wurtzite ZnO (P63mc), Si on Zn's site next to a vacancy of Zn by HSE06 → net spin moment (charge +2) 2 μB, net spin moment (charge +1) 1 μB, net spin moment (charge 0) 0 μB